Calculated properties

Cu6La2P5 [I4/mmm] by r2SCAN → nearest neighbours (Cu–P) 2.33 Å, nearest neighbours (La–P) 3.12 Å
H8Li6Ru [Fm-3m] by r2SCAN → nearest neighbours (Ru–H) 1.73 Å, nearest neighbours (Li–H) 1.99 Å